Sr2ZnSi2O7 (P-421m) by r2SCAN, quasi-harmonic to first order -> r2SCAN-calculated average linear thermal expansivity at room temperature 8.9 ppm/°C, average linear thermal expansion coefficient from 300 to 1000 K calculated with r2SCAN 10.1 ppm/°C, Grüneisen γ (300 K, r²SCAN) 1.19, α_V B_T (300 K, r²SCAN) 2.53 MPa/K